DFT results

We ran r2SCAN+U on Cs4KPu3O12 (No. 87) and found that its Pu 5f orbital occupancy per atom is 4.8, its normalized first moment of the occupied Pu 5f projected density of states about the VBM is -2.10 eV, its O 2p orbital occupancy per atom is 4.6 and its normalized first moment of the occupied O 2p projected density of states about the VBM is -2.35 eV.
We ran r2SCAN+rVV10 on Ba2PtBi2 (C2/m) and found that its Ba 5p orbital occupancy per atom is 6.0, its Ba 5p-band center vs. E_F (occupied states) is -13.75 eV, its Pt 5d orbital occupancy per atom is 9.2, its Pt 5d-band center vs. E_F (occupied states) is -2.84 eV, its Bi 6s orbital occupancy per atom is 1.8 and its Bi 6s-band center vs. E_F (occupied states) is -10.60 eV.
We ran r2SCAN on Mg2Rh3In3 (No. 71) and found that its Rh 4d orbital occupancy per atom is 8.6, its Rh 4d-band center vs. E_F (occupied states) is -2.33 eV, its In 5s orbital occupancy per atom is 1.1, its In 5s-band center vs. E_F (occupied states) is -6.61 eV, its In 5p orbital occupancy per atom is 2.3 and its In 5p-band center vs. E_F (occupied states) is -3.75 eV.
When BaAg2AuBr8 (No. 2) is calculated with r2SCAN+rVV10, the Br 4p orbital occupancy per atom is 5.5 and the Br 4p-band center vs. E_F (occupied states) is -2.48 eV.
When Y6Co2Ga (Immm) is calculated with r2SCAN, the Ga 4p orbital occupancy per atom is 2.6 and the Ga 4p-band center vs. E_F (occupied states) is -1.63 eV.
When CePd2Ga2 (P4/nmm) is calculated with r2SCAN, the Ce 5d orbital occupancy per atom is 2.0, the Ce 5d-band center vs. E_F (occupied states) is -2.44 eV, the Ce 4f orbital occupancy per atom is 1.1, the Ce 4f-band center vs. E_F (occupied states) is -0.35 eV, the Pd 4d orbital occupancy per atom is 9.2 and the Pd 4d-band center vs. E_F (occupied states) is -3.48 eV.
We ran r2SCAN on IrAuSn4 (P4/mmm) and found that its Sn 5p orbital occupancy per atom is 2.5 and its Sn 5p-band center vs. E_F (occupied states) is -4.01 eV.
When HfCuBi (No. 139) is calculated with r2SCAN+rVV10, the Bi 6p orbital occupancy per atom is 3.2 and the Bi 6p-band center vs. E_F (occupied states) is -3.19 eV.
We ran r2SCAN+U+rVV10 on Tl3CoCl6 (No. 36) and found that its Tl 6s orbital occupancy per atom is 1.8, its Tl 6s-band center vs. E_F (occupied states) is -3.27 eV, its Tl 6p orbital occupancy per atom is 0.9, its Co 3d orbital occupancy per atom is 7.2, its Co 3d-band center vs. E_F (occupied states) is -3.59 eV and its Cl 3p orbital occupancy per atom is 5.4.
We ran r2SCAN on ZrCo4Ga (No. 216) and found that its Ga 4p orbital occupancy per atom is 2.7 and its Ga 4p-band center vs. E_F (occupied states) is -3.55 eV.
We ran r2SCAN on dizinc titanate (No. 74) and found that its Zn 3d orbital occupancy per atom is 9.9, its normalized first moment of the occupied Zn 3d projected density of states about the VBM is -4.75 eV, its Ti 3d orbital occupancy per atom is 1.9, its normalized first moment of the occupied Ti 3d projected density of states about the VBM is -4.02 eV, its O 2p orbital occupancy per atom is 5.1 and its normalized first moment of the occupied O 2p projected density of states about the VBM is -3.25 eV.
We ran r2SCAN on SrTcF6 (No. 166) and found that its Tc 4d orbital occupancy per atom is 4.5, its normalized first moment of the occupied Tc 4d projected density of states about the VBM is -3.32 eV, its F 2p orbital occupancy per atom is 5.6 and its normalized first moment of the occupied F 2p projected density of states about the VBM is -4.15 eV.
When NiZrSnSe3 (Cmcm) is calculated with r2SCAN+rVV10, the Se 4p orbital occupancy per atom is 4.5 and the Se 4p-band center vs. E_F (occupied states) is -3.96 eV.
When AuRh2Se4 (Fd-3m) is calculated with r2SCAN, the Au 5d orbital occupancy per atom is 9.5, the Au 5d-band center vs. E_F (occupied states) is -4.08 eV, the Rh 4d orbital occupancy per atom is 8.0, the Rh 4d-band center vs. E_F (occupied states) is -2.64 eV, the Se 4p orbital occupancy per atom is 4.3 and the Se 4p-band center vs. E_F (occupied states) is -3.77 eV.
We ran r2SCAN on Zr5NiSb9 (No. 85) and found that its Sb 5p orbital occupancy per atom is 3.5 and its Sb 5p-band center vs. E_F (occupied states) is -3.06 eV.
When La2RhAl3 (No. 166) is calculated with r2SCAN, the Al 3p orbital occupancy per atom is 2.0 and the Al 3p-band center vs. E_F (occupied states) is -2.67 eV.